CaYNiS3 (Cmcm) by DFT-r2SCAN => unit-cell volume (24 atoms) 489.4 Å³